First-principles data

r2SCAN gives ZrLiSbS₄ [No. 74] an average partial charge on lithium by Bader partitioning of 0.90 e, an average partial charge on zirconium by Bader partitioning of 2.19 e, an average partial charge on antimony by Bader partitioning of 1.37 e and an average partial charge on sulfur by Bader partitioning of -1.11 e.